r²SCAN+D4 run on SiO2 in I-42d finished: unit cell volume (Z = 4) = 174.4 Å³
SevenNet-l3i5 (machine-learned potential) run on Ta8BP3 in P422 finished: unit cell volume (Z = 1) = 182.7 Å³
r2SCAN run on ZrW2C2 in Immm finished: unit cell volume (Z = 2) = 134.1 Å³
r²SCAN+rVV10 run on WAl2As4 in P1 finished: unit cell volume = 1413 Å³, number of formula units Z = 10, volume per atom = 20.18 Å³
OFR2 run on VCu3 in Pm-3m finished: unit cell volume (4 atoms) = 49.51 Å³
r²SCAN0 run on ordered ZnHf0.125Ti0.875F6 in R-3 finished: unit cell volume (hexagonal axes, 192 atoms) = 2559 Å³
PBEsol run on NaHgF3 in R3c finished: unit cell volume (hexagonal axes) = 451.4 Å³, number of atoms in the cell = 30, volume per atom = 15.05 Å³
HSE06 run on Tl2Cu2ZrS4 in C2/m finished: unit cell volume = 386.9 Å³, number of formula units Z = 2
r²SCAN+U run on orthorhombic HoFeO3 finished: unit cell volume = 222.8 Å³, number of formula units Z = 4
r²SCAN+rVV10 run on CdAlSbTe in R3m finished: unit cell volume (hexagonal axes, 12 atoms) = 378.7 Å³
r2SCAN run on CaEu2YbAs2O in Immm finished: unit cell volume = 330.3 Å³, number of atoms in the cell = 14, volume per atom = 23.59 Å³
CHGNet 0.3.0 (machine-learned potential) run on NpBr4 in I41/amd finished: unit cell volume = 669.2 Å³, number of atoms in the cell = 20
SevenNet-0 (machine-learned potential) run on corundum-type V2O3 finished: unit cell volume (hexagonal axes, Z = 6) = 322.0 Å³
PBEsol run on HfCoNiSi2 in I-4m2 finished: unit cell volume = 130.8 Å³, number of formula units Z = 2, volume per atom = 13.08 Å³
PBEsol run on InGaTe5 in I-4 finished: unit cell volume = 440.7 Å³, number of formula units Z = 2, volume per atom = 31.48 Å³
r²SCAN+D3(BJ) run on C4H3P3 in Pc finished: unit cell volume (Z = 2) = 306.4 Å³
r²SCAN+rVV10 run on AgAuRu2Se5 in Pca21 finished: unit cell volume (Z = 8) = 1345 Å³, volume per atom = 18.68 Å³
r²SCAN+U run on NbMo2O6 in Pc finished: unit cell volume = 213.5 Å³, number of atoms in the cell = 18, volume per atom = 11.86 Å³
r2SCAN run on Mg4InAsSe4 in R3m finished: unit cell volume (hexagonal axes) = 806.7 Å³, number of atoms in the cell = 30, volume per atom = 26.89 Å³
PBEsol run on FeB in Pnma finished: unit cell volume = 61.87 Å³, number of atoms in the cell = 8
r²SCAN+rVV10 run on Cs3Au3P2 in R-3m finished: unit cell volume (hexagonal axes, 24 atoms) = 749.3 Å³
vdW-DF3-opt2 run on rhombohedral Se in R-3 finished: unit cell volume (hexagonal axes, 18 atoms) = 467.6 Å³
EAM (force field) run on TaMo in Cmmm finished: unit cell volume = 66.55 Å³, number of atoms in the cell = 4, volume per atom = 16.64 Å³
r2SCAN run on LiRhF4 in P21/c finished: unit cell volume = 131.2 Å³, number of formula units Z = 2
r²SCAN+rVV10 run on Cs2NiSe16 in P42/nbc finished: unit cell volume (Z = 4) = 2213 Å³
WC run on YTl in R-3m finished: unit cell volume (hexagonal axes, 6 atoms) = 158.4 Å³, volume per atom = 26.39 Å³
PBEsol run on Sc2C in R-3m finished: unit cell volume (hexagonal axes, 9 atoms) = 155.6 Å³
r²SCAN+rVV10 run on Rb2ScInF6 in Fm-3m finished: unit cell volume = 755.2 Å³, number of formula units Z = 4, volume per atom = 18.88 Å³
PBE run on MnO2 in Fd-3m finished: unit cell volume (48 atoms) = 538.7 Å³
LDA run on Cs2NbF4 in I4/mmm finished: unit cell volume = 255.5 Å³, number of formula units Z = 2, volume per atom = 18.25 Å³
PBEsol run on In in P6/mmm finished: unit cell volume = 26.30 Å³, number of atoms in the cell = 1
r2SCAN run on Y2NiIn2Sn4 in Cmmm finished: unit cell volume (18 atoms) = 434.2 Å³, volume per atom = 24.12 Å³